## tetragonal GeH2 (P43212)
BEEF-vdW results
cell volume (Z = 4): 177.8 Å³

## trigonal Ti2Mo2Se5Te3 (P3m1)
vdW-DF-cx results
cell volume: 276.9 Å³
number of atoms in the cell: 12